Computed values

Task: estimate the r2SCAN result for LiCa4Ge2Si (space group #140).
Answer: net magnetic moment per formula unit 0.00 μB

Q: What does r2SCAN give for HgAu2SiSe2S2 (space group #5)?
A: The net magnetic moment per formula unit is 0.00 μB.

Task: estimate the r2SCAN result for BaAg2SnS4 (space group I-42m).
Answer: net magnetic moment per formula unit 0.00 μB

Q: What does r²SCAN+U give for zinc titanium oxide (Zn4TiO5) (space group #187)?
A: The net magnetic moment per formula unit is 0.41 μB.

Task: estimate the r2SCAN result for Sr2Pb5Cu2S8 (space group P-1).
Answer: net magnetic moment per formula unit 0.00 μB

Task: estimate the B1WC result for lanthanum manganese gallium sulfide (La3MnGaS7) (space group #173) (remark: not the ground state).
Answer: net magnetic moment per formula unit 5.00 μB

Task: estimate the r²SCAN+rVV10 result for sodium copper aluminum antimonide (Na2CuAlSb2) (space group #72).
Answer: net magnetic moment per formula unit 0.00 μB

Q: What does r2SCAN give for lanthanum copper oxide (LaCu3O6) (space group #137) (remark: the magnetic order is undecided)?
A: The net magnetic moment per formula unit is 1.01 μB.

Q: What does WC give for LiCo3Fe3Si4 (space group R3m) (remark: another spin order may be lower)?
A: The net magnetic moment per formula unit is 5.71 μB.

Task: estimate the r2SCAN result for CsCu2PaSe4 (space group C2/m).
Answer: net magnetic moment per formula unit 0.00 μB

Q: What does HSE06 give for langasite-type CTAS?
A: The net magnetic moment per formula unit is 0.00 μB.

Q: What does r2SCAN give for RbFeSe2O8 (space group P321)?
A: The net magnetic moment per formula unit is 5.00 μB.

Q: What does r²SCAN+U+rVV10 give for T′-praseodymium cuprate (remark: 4f moments left out)?
A: The net magnetic moment per formula unit is 0.00 μB.

Task: estimate the r²SCAN+U result for Sr12ZnCo5Si12O42 (space group #1) (remark: the magnetic order is undecided).
Answer: net magnetic moment per formula unit 3.00 μB

Q: What does r2SCAN give for intermetallic Ho2PtGa8 (space group #123) (remark: 4f moments left out)?
A: The net magnetic moment per formula unit is 0.00 μB.

Q: What does PBE give for barium manganese bismuth antimonide (Ba3Mn4Bi6Sb2) (space group #55) (remark: another spin order may be lower)?
A: The net magnetic moment per formula unit is 13.88 μB.